Computed values

Task: estimate the r²SCAN result for InS2H (#31).
Answer: r2SCAN gap without the coupling 1.45 eV

Q: What does r²SCAN give for NaPb2InCl6 (R3)?
A: The r2SCAN gap without the coupling is 2.95 eV.

Task: estimate the r²SCAN result for CaAg2K2Cl6 (#12).
Answer: r2SCAN gap without the coupling 3.51 eV